DFT results

With LDA, we obtain for CuPt5Co4 (P4/mmm, No. 123) an orbital moment of the most magnetic element of 0.079 μB, a Poisson's ratio (Hill average) of 0.301, a longitudinal speed of sound in a polycrystal of 5.075 km/s, a transverse speed of sound in a polycrystal of 2.710 km/s and an elastic Debye temperature of 386.6 K.